BaSrHgSi [F-43m]
functional: DFT (PBEsol)
longitudinal wave speed c_L in a polycrystal: 3.254 km s⁻¹
S-wave velocity of the polycrystalline material: 1.885 km s⁻¹
elastic Debye temperature θ_D: 199.2 K

ordered Al2Se0.5S2.5 [P1]
functional: DFT (PBEsol)
longitudinal wave speed c_L in a polycrystal: 4.867 km s⁻¹
S-wave velocity of the polycrystalline material: 2.937 km s⁻¹
elastic Debye temperature θ_D: 345.1 K

HfRe [Pm-3m]
functional: SevenNet-0 (machine-learned potential)
longitudinal wave speed c_L in a polycrystal: 3.859 km s⁻¹
S-wave velocity of the polycrystalline material: 1.503 km s⁻¹
elastic Debye temperature θ_D: 194.7 K

Ru2CoNi [P-6m2]
functional: DFT (PBEsol)
longitudinal wave speed c_L in a polycrystal: 6.441 km s⁻¹
S-wave velocity of the polycrystalline material: 3.414 km s⁻¹
elastic Debye temperature θ_D: 496.8 K